Computed values

tetragonal ZrMoAl₆ in #123
functional: DFT-HSE06
unit cell volume: 127.7 Å³
number of atoms in the cell: 8
volume per atom: 15.97 Å³

tetragonal Cr₂Rh₃ in #139
functional: SevenNet-l3i5 (machine-learned potential)
unit cell volume (10 atoms): 134.6 Å³
volume per atom: 13.46 Å³

cadmium thiogallate (CdGa₂S₄)
functional: BEEF-vdW
unit cell volume (14 atoms): 334.7 Å³

rhombohedral ordered LuTe₀.₅S₀.₅ in #160
functional: DFT-HSE06
unit cell volume (hexagonal axes): 277.5 Å³
number of atoms in the cell: 12

trigonal CaYPd₂As₂ in #164
functional: DFT-PBEsol
unit cell volume (6 atoms): 121.5 Å³

AgInSeTe in I212121
functional: PET-OMAD-S (machine-learned potential)
unit cell volume (16 atoms): 481.6 Å³

monoclinic MgAlBO₄ in #11
functional: PBE0
unit cell volume (Z = 8): 479.9 Å³

MgPtMoO6 in P21/m
functional: DFT-r2SCAN
unit cell volume (Z = 8): 876.2 Å³

CrBO4 in I-4
functional: DFT-HSE06
unit cell volume (Z = 2): 151.3 Å³

monoclinic palladium diselenide (PdSe₂) in #12
functional: DFT-HSE06
unit cell volume: 121.3 Å³
number of formula units Z: 2

rhombohedral ordered Ge₀.₇₅Si₀.₂₅ in #160
functional: DFT-HSE06
unit cell volume (hexagonal axes): 265.3 Å³
number of atoms in the cell: 12

orthorhombic Fe₅GaGe₂ in #63
functional: DFT-r2SCAN
unit cell volume (32 atoms): 415.0 Å³

orthorhombic RbLiMo₃O₁₀ in #51
functional: DFT-r2SCAN
unit cell volume: 431.1 Å³
number of formula units Z: 2

orthorhombic SrMgGe in #62
functional: DFT-r2SCAN
unit cell volume (12 atoms): 309.2 Å³
volume per atom: 25.77 Å³

BaNi2Fe2N4 in P21/m
functional: DFT-r2SCAN
unit cell volume (72 atoms): 926.6 Å³

monoclinic ordered GaTeCl₀.₅Br₀.₅ in #8
functional: r2SCAN+rVV10+SOC
unit cell volume: 380.5 Å³
number of atoms in the cell: 12

Fe2BP3O12 in P63/m
functional: HSEsol
unit cell volume (36 atoms): 411.1 Å³

Mg3FeInN4 in Pbcn
functional: DFT-r2SCAN
unit cell volume (72 atoms): 926.6 Å³

monoclinic NaInSe₂ in #5
functional: DFT-r2SCAN
unit cell volume: 211.7 Å³
number of formula units Z: 2

orthorhombic antimony(III) selenide (Sb₂Se₃) in #62
functional: PBE+D3(BJ)
unit cell volume (20 atoms): 527.3 Å³

tetragonal ordered In₀.₄Ga₀.₂Al₀.₄As in #119
functional: PET-OMAD-S (machine-learned potential)
unit cell volume: 497.8 Å³
number of atoms in the cell: 20
volume per atom: 24.89 Å³

Ca2Ni4GaP3 in P-4m2
functional: DFT-r2SCAN
unit cell volume (10 atoms): 145.5 Å³

tetragonal Nb₇Au in #123
functional: AM05
unit cell volume (8 atoms): 140.6 Å³

CaSiF6 in Fm-3m
functional: DFT-r2SCAN
unit cell volume: 489.2 Å³
number of formula units Z: 4

Hf2ZrTa3Cr6 in Cmmm
functional: PET-OMat-S (machine-learned potential)
unit cell volume: 383.3 Å³
number of atoms in the cell: 24

CoUO4 in Imma
functional: r2SCAN+U
unit cell volume: 296.2 Å³
number of formula units Z: 4

CaAl2 in Imma
functional: DFT-r2SCAN
unit cell volume (12 atoms): 271.3 Å³

rhombohedral K₃Na₂Se₄I in #160
functional: r2SCAN+rVV10
unit cell volume (hexagonal axes, Z = 3): 971.4 Å³

monoclinic SbAlCl₆ in #12
functional: r2SCAN+D3(BJ)
unit cell volume (Z = 4): 937.5 Å³

rhombohedral Ti₂In₂P in #166
functional: DFT-PBEsol
unit cell volume (hexagonal axes): 292.3 Å³
number of atoms in the cell: 15

Ag2MnOF4 in P4/m
functional: r2SCAN+U
unit cell volume (8 atoms): 109.0 Å³

orthorhombic Mg₅Pt₂ in #72
functional: DFT-r2SCAN
unit cell volume (28 atoms): 508.2 Å³